compound	symmetry	case	theory	remark	result
Ti2VSn	Ama2	-	AM05	doubtful: it includes the strain energy of another functional's geometry	heat of formation -0.24 eV atom⁻¹
Hf3Zr2NbN6	P3m1	-	GGA-PBEsol	-	K0 282 GPa
CsKSiSe2S	C2/m	-	r2SCAN+rVV10	-	magnitude of e²qQ/h at the S site 20.4 MHz; max. NQR freq. (S) 10.7 MHz
lithium hexathiohypodiphosphate	P-3m1	arsenic replacing sulfur (As(S)), site 6i at 0.23 0.77 0.24	HSE	-	ε(+3/+2) − Ev 0.33 eV; Ec − ε(+3/+2) 3.39 eV; ε(+2/+1) − Ev 0.41 eV; Ec − ε(+2/+1) 3.31 eV; ε(+1/0) − Ev 1.39 eV; Ec − ε(+1/0) 2.33 eV
Co2HfSi2	I4/mmm	+2% biaxial strain in the (110) plane	PET-OMat-S (machine-learned potential)	-	volume per atom 13.7 Å³/atom
(001)-oriented AgIn2AsS2 surface	I-4m2	terminated by a half-occupied layer of Ag, with S beneath	r2SCAN+rVV10	-	outward displacement of the outermost Ag atoms relative to the slab centre -1.19 Å
Sr2Pt	C2/m	-	r2SCAN+rVV10	-	density of states at the Fermi level 0.45 per eV per atom
Ba2Ni5Ge4	C2/m	-	r²SCAN	metallic, and in good metals electrons carry most of the heat	κe (Wiedemann–Franz, 300 K) 11 W/(m·K); bulk modulus divided by modulus of rigidity 2.50; speed of sound (longitudinal) 3.95 km/s; transverse elastic wave velocity vt 2.02 km/s; average elastic wave velocity vm 2.26 km/s; T_Debye 252 K; minimum lattice thermal conductivity 0.62 W/(m·K)